First-principles data

With DFT-r2SCAN, we obtain for Al4Ni4La3 (I-43m, No. 217) an unscreened Drude plasma frequency ħω_p of 2.45 eV, a lowest bulk plasmon energy of 13.00 eV, an absorptance averaged over the solar spectrum in the opaque limit of 44 %, a T_vis of a 10 nm film of 23 % and an average imaginary part of the interband relative permittivity (800–2500 nm) of 33.